DFT results

Q: What does DFT (r2SCAN) give for SrLaAgIn in F-43m?
A: The 5d-projected electron count per La site in the occupied bands is 2.3, the barycentre of the filled part of the La 5d band referenced to the Fermi energy is -1.55 eV, the 4f-projected electron count per La site in the occupied bands is 0.1, the barycentre of the filled part of the La 4f band referenced to the Fermi energy is -0.92 eV, the 4d-projected electron count per Ag site in the occupied bands is 9.8 and the barycentre of the filled part of the Ag 4d band referenced to the Fermi energy is -4.61 eV.

Q: What does r²SCAN+rVV10 give for C8H19ClGaN in P-1?
A: The 4p-projected electron count per Ga site in the occupied bands is 1.0, the Ga 4p-band center vs. VBM (occupied states) is -2.78 eV, the 2p-projected electron count per C site in the occupied bands is 3.1, the C 2p-band center vs. VBM (occupied states) is -4.40 eV, the 3p-projected electron count per Cl site in the occupied bands is 5.5 and the Cl 3p-band center vs. VBM (occupied states) is -2.03 eV.

Task: estimate the r²SCAN+rVV10 result for (NH4)4P2O7 in C2/c.
Answer: 2p-projected electron count per N site in the occupied bands 4.3, N 2p-band center vs. VBM (occupied states) -6.68 eV, 1s-projected electron count per H site in the occupied bands 0.5, H 1s-band center vs. VBM (occupied states) -6.97 eV, 3p-projected electron count per P site in the occupied bands 1.1 and P 3p-band center vs. VBM (occupied states) -4.62 eV

Q: What does r²SCAN+rVV10 give for MnSb2Se4 in C2/m?
A: The 3d-projected electron count per Mn site in the occupied bands is 5.3, the Mn 3d-band center vs. VBM (occupied states) is -3.09 eV, the 5s-projected electron count per Sb site in the occupied bands is 1.9, the Sb 5s-band center vs. VBM (occupied states) is -8.72 eV, the 5p-projected electron count per Sb site in the occupied bands is 2.5 and the 4p-projected electron count per Se site in the occupied bands is 4.6.

Task: estimate the DFT (r2SCAN) result for K3Nb3O6(BO3)2 in P31m.
Answer: 3p-projected electron count per K site in the occupied bands 6.0, K 3p-band center vs. VBM (occupied states) -11.39 eV, 4d-projected electron count per Nb site in the occupied bands 2.5, Nb 4d-band center vs. VBM (occupied states) -3.60 eV, 2p-projected electron count per B site in the occupied bands 1.1 and B 2p-band center vs. VBM (occupied states) -4.33 eV

Q: What does DFT (r2SCAN) give for Sr2Pt3AuSn4 in P-4m2?
A: The 5d-projected electron count per Pt site in the occupied bands is 9.2, the barycentre of the filled part of the Pt 5d band referenced to the Fermi energy is -3.41 eV, the 5d-projected electron count per Au site in the occupied bands is 9.7, the barycentre of the filled part of the Au 5d band referenced to the Fermi energy is -5.10 eV, the 5s-projected electron count per Sn site in the occupied bands is 1.5 and the barycentre of the filled part of the Sn 5s band referenced to the Fermi energy is -7.72 eV.

Q: What does r²SCAN+rVV10 give for C14H13BN6ORuS in P-1?
A: The 2p-projected electron count per O site in the occupied bands is 4.5, the O 2p-band center vs. VBM (occupied states) is -6.59 eV, the 2p-projected electron count per N site in the occupied bands is 3.3, the N 2p-band center vs. VBM (occupied states) is -6.02 eV, the 1s-projected electron count per H site in the occupied bands is 0.7 and the H 1s-band center vs. VBM (occupied states) is -7.09 eV.

Q: What does DFT (r2SCAN) give for Pt2Zn3Ge2 in P63/mmc?
A: The 5d-projected electron count per Pt site in the occupied bands is 9.1, the barycentre of the filled part of the Pt 5d band referenced to the Fermi energy is -3.98 eV, the 3d-projected electron count per Zn site in the occupied bands is 10, the barycentre of the filled part of the Zn 3d band referenced to the Fermi energy is -7.69 eV, the 4s-projected electron count per Ge site in the occupied bands is 1.6 and the barycentre of the filled part of the Ge 4s band referenced to the Fermi energy is -8.55 eV.